When Sb2Te2S [R-3m] (element: Sb) is calculated with r2SCAN+rVV10, harmonic, the lowest zone-centre optical mode frequency calculated with r2SCAN (negative if imaginary) is 42 cm-1, the largest vibrational wavenumber at the Brillouin-zone centre (r2SCAN, LO shift omitted) is 208 cm-1, the lowest r2SCAN vibrational frequency among modes that double the unit cell (negative for an imaginary mode) is 16 cm-1, the r2SCAN imaginary soft-mode frequency (most negative value, 0 if none) is 0 cm-1, the maximum phonon frequency (r2SCAN) is 235 cm-1 and the centre of gravity of the r²SCAN vibrational density of states is 105 cm-1.